Simulation summary

Within HSE06, BaCsF3 (No. 62) is found to have a computed VBM–CBM gap of 7.7 eV.